We ran r2SCAN meta-GGA on Mg$_2$PdAu$_8$ in #12 and found that its nearest-neighbour bond length d(Mg–Au) is 2.80 angstrom, its nearest-neighbour bond length d(Pd–Au) is 2.84 angstrom and its distance between nearest gold atoms is 2.85 angstrom.